We ran r2SCAN on MnFePd₂ [#123] and found that its net magnetic moment is 0.00 μB per atom. We ran r2SCAN on Na₂PtGe₃ [#194] and found that its volume is 18.1 Å³ per atom. When a (010)-oriented AlSb surface [#8] (9.6 Å thin film) is calculated with r2SCAN, the work function is 4.38 eV. As measured, AlSb (zincblende, F-43m) has a work function of 4.86 eV. We ran r2SCAN on a statistically disordered mixed crystal of SrSn₀.₂₅Hf₀.₇₅O₃ [#140] (remark: The cell didn't keep the structure that is given, since the atoms of one kind of site moved 0.32 Å together, so its values are those of a distorted form) and found that its mixing energy is -8.8 meV/atom, its interaction parameter is -0.234 eV per shared site, its density is 7.32 g/cm³ and its volume above Vegard's law is 0.1 %. We ran r2SCAN on Y4Ir7Si6 [Im-3m] and found that its interband ε2 (3 eV) is 17 and its interband ε2 (5 eV) is 11. When Mn₂Si₄O₁₁ [#2] is calculated with r2SCAN+U, the net magnetic moment is 0.00 μB per atom. We ran r2SCAN+rVV10 on Rh(001) on a zinc blende-structured BN(110) substrate (remark: this method failed its lab check) and found that its work of separation is 2.53 J/m², its work of adhesion (at most twice the metal's surface energy) is 2.53 J/m² and its contact angle is 100 degrees. When RuNbO4 [I41md] is calculated with r2SCAN, the interband ε2 (3 eV) is 7.2 and the interband ε2 (5 eV) is 5.7. When the (010) surface of ZrTa2C3 [Immm] is calculated with r2SCAN, the work function is 3.32 eV. We ran r2SCAN on YbFe2Si2 [I4/mmm] and found that its net magnetic moment is 0.86 μB per atom. When BaCaSr₄In₂O₂ [#139] ([001]–[100] shear strain: +2.25%) is calculated with r2SCAN, the mean distance to the nearest neighbour is 2.782 Å, the shortest distance from Sr to its first shell of neighbours is 2.584 Å and the longest distance from Sr to its first shell of neighbours is 2.591 Å. We ran r2SCAN on the 119Sn Mössbauer effect in CaSn₂O₂(PO₄)₂ [#70] and found that its isomer shift against CaSnO3 or SnO2 (Sn) is 0.23 mm/s, its quadrupole splitting (Sn) is 2.79 mm/s, its field gradient Vzz (Sn) is -33.5 ×10²¹ V/m² and its field gradient's asymmetry (Sn) is 0.19. When CsAgCu₂Cl₄ [#23] is calculated with r2SCAN+rVV10, the energy above hull is 60 meV/atom, the cohesive energy is 3.22 eV/atom and the density is 3.85 g/cm³. When Ta2NiGa3 [P63/mmc] is calculated with r2SCAN (remark: metallic, and in good metals electrons carry most of the heat), the bulk over shear modulus is 1.68, the longitudinal sound speed is 5.32 km/s, the transverse sound speed is 3.07 km/s, the mean sound speed is 3.40 km/s, the Debye temperature is 417 K and the minimum lattice thermal conductivity is 1.1 W/(m K). We ran r2SCAN on Sc3Hf5N8 [R-3m] and found that its reflectance (450 nm) is 32 %, its reflectance (550 nm) is 90 %, its reflectance (633 nm) is 94 % and its reflectance (650 nm) is 94 %. When ScNi₂Cu₄ [#139] is calculated with r2SCAN, the field gradient Vzz (Sc) is -0.01 ×10²¹ V/m², the field gradient Vzz (Ni) is -1.03 ×10²¹ V/m², the field gradient's asymmetry (Ni) is 0.00, the quadrupole coupling size (Ni) is 4.03 MHz, the highest NQR line (Ni) is 2.01 MHz and the field gradient Vzz (Cu) is 4.20 ×10²¹ V/m². When ScRh₂Ga₄ [#166] is calculated with MACE-MPA-0 (machine-learned potential), the elastic constant C44 is 25.39 GPa, the Poisson's ratio (Hill average) is 0.366, the longitudinal speed of sound in a polycrystal is 4.475 km/s, the transverse speed of sound in a polycrystal is 2.058 km/s and the elastic Debye temperature is 271.4 K. When C₂₃H₃₈N₂O [#5] is calculated with r2SCAN+rVV10, the electron mass (along b) is 1.1 m_e, the electron mass (at 6° from a) is 1.3 m_e and the electron mass (at 6° from the normal to the ab plane) is 2.2 m_e. We ran r2SCAN on LaY3Se6 [Fdd2] and found that its formation energy is -2.21 eV per atom. When CuO [#131] is calculated with r2SCAN, the density of states within about 0.2 eV of the Fermi level is 0.554 states/eV per atom and the mean Fermi velocity is 2.952 10⁵ m/s. When KAuO₂ [#47] is calculated with r2SCAN, the shear modulus is 25.2 GPa, the Young's modulus is 65.9 GPa, the Poisson ratio is 0.31, the density is 7.01 g/cm³, the hydrostatic bulk modulus is 44.6 GPa and the universal anisotropy index is 5.1. When it is measured, the density is 7.06 g/cm³ (X-ray powder diffraction). We ran r2SCAN on ErMn₂Si₂ [#139] and found that its interband ε2 (3 eV) is 13 and its interband ε2 (5 eV) is 8.0. When Li2AgIn8 [P4/mmm] is calculated with r2SCAN, the reflectance (450 nm) is 82 %, the reflectance (550 nm) is 84 %, the reflectance (633 nm) is 84 % and the reflectance (650 nm) is 84 %. When defect chalcopyrite HgGa₂Se₄ [#82] is calculated with HSE06, the computed least direct gap is 1.77 eV. In experiments on HgGa2Se4 (I-4), the smallest direct gap is 1.95 eV (thiogallate, 300 K, optical).